Calculated properties

According to LDA, ScTa2Ga4 (space group I4/mmm, #139) has a calculated E_gap of 0.0 eV.